Simulation summary

With DFT-r2SCAN, we obtain for RaZn2 (P6/mmm) a solar-weighted absorptance of a planar surface of 32 %, a −ε1/ε2 at 555 nm of 1.10, a reflectivity at 555 nm of 64 %, a luminous transmittance in daylight (10 nm film) of 45 %, a reflectance contrast between polarisations at 555 nm of 26 points and an intermediate-to-maximum principal plasma frequency ratio of 1.